First-principles data

Calculations on Ca3As4 (space group #43) with r2SCAN+rVV10 yield a constant-volume heat capacity at 50 K of 54.6 J/(mol K), a constant-volume heat capacity at 100 K of 117.6 J/(mol K), a constant-volume heat capacity at 200 K of 156.8 J/(mol K), a constant-volume heat capacity at 298 K of 165.9 J/(mol K), a constant-volume heat capacity at 600 K of 172.2 J/(mol K) and a constant-volume heat capacity at 1000 K of 173.6 J/(mol K). Calculations on VCo3B2 (space group #191) with PBEsol+DMFT yield an electronic heat capacity coefficient of 19.020 mJ/(mol K²). Calculations on PuTe3 (space group #63) with r2SCAN+rVV10 yield an E above hull of 0.0 meV/atom, a cohesive energy of 3.77 eV atom⁻¹, an electronic DOS g(E_F) of 0.40 per eV per atom, a bare Sommerfeld coefficient of 3.76 mJ/(mol K²), a ρ of 8.54 g cm⁻³ and a formation energy per atom including spin-orbit coupling of -0.922 eV atom⁻¹. Calculations on tetragonal double perovskite barium holmium tantalate (Ba2HoTaO6) with r²SCAN yield a constant-volume heat capacity at 50 K of 57 J/(mol K), a constant-volume heat capacity at 100 K of 118 J/(mol K), a constant-volume heat capacity at 200 K of 179 J/(mol K), a constant-volume heat capacity at 298 K of 208 J/(mol K), a constant-volume heat capacity at 600 K of 237 J/(mol K) and a constant-volume heat capacity at 1000 K of 245 J/(mol K).